DFT results

ordered Hf0.5Zr0.5O2 (Pc), Ti_Hf-Ga_Hf pair, atomically ordered alloy / HSE (remark: some electrons of Ga_Hf–Ti_Hf(-4) may be the host's own; the host may rearrange around Ga_Hf–Ti_Hf(-4); some electrons of Ga_Hf(-3) may be the host's own; the host may rearrange around Ga_Hf(-3)) / pairing energy (positive = bound) for n-type limit, EF = Ec -0.68 eV
monoclinic gallium sesquioxide, Si_Ga-F_O pair / HSE / pairing energy (positive = bound) for Fermi level at the host's own trapped hole's level -0.72 eV / pairing energy (positive = bound) for EF = Ev + Eg/2 -0.72 eV / pairing energy (positive = bound) for n-type limit, EF = Ec -0.72 eV / pairing energy (positive = bound) for neutral pair from neutral constituents -0.72 eV
m-zirconium(IV) oxide, N_O-La_Zr pair / r²SCAN (remark: the host may rearrange around La_Zr–N_O(+6); La_Zr–N_O(+6) may not be converged; the host may rearrange around La_Zr(+1)) / pairing energy (positive = bound) for La_Zr^+ + N_O^5+ → (La_Zr–N_O)^6+ 0.89 eV
monoclinic hafnium(IV) oxide (P21/c), Sr_Hf-Lu_Hf pair / PBE0 (remark: the host may rearrange around Lu_Hf–Sr_Hf(0); the host may rearrange around Sr_Hf(+1)) / pairing energy (positive = bound) for Lu_Hf^- + Sr_Hf^+ → (Lu_Hf–Sr_Hf)^0 0.80 eV